| Crystal | Symmetry | Case | Functional | Thermoelectric power (TEP) at 300 K with doping of 1e+18 per cubic centimetre [uV/K] | Thermoelectric power (TEP) at 300 K with doping of 1e+19 per cubic centimetre [uV/K] | Thermoelectric power (TEP) at 300 K with doping of 1e+20 per cubic centimetre [uV/K] | Thermoelectric power (TEP) at 300 K with doping of 1e+21 per cubic centimetre [uV/K] |
|---|---|---|---|---|---|---|---|
| orthorhombic Cs2Zn3S4 | Ibam, no. 72 | positive charge carriers (holes) | r2SCAN with spin–orbit coupling | 607 | 411 | 230 | 99 |
| monoclinic CdSe2O5 | C2/c, no. 15 | negative charge carriers (e⁻) | HSE06 with spin–orbit coupling | -573 | -376 | -185 | -55 |